Computed values

orthorhombic WK3N3 in No. 63 by r2SCAN => density-of-states mass of conduction electrons 0.97 m_e, effective density of states in the conduction band at 300 K 2.4e+19 per cm³, energy separation between the two lowest conduction bands 0.87 eV, hole mass 4.9 m_e, effective hole mass for density of states calculations 8.4 m_e, N_v at 300 K 6.1e+20 per cm³
cubic Zn3PbTe4 in No. 215 by r2SCAN => calculated electronic band gap 0.2 eV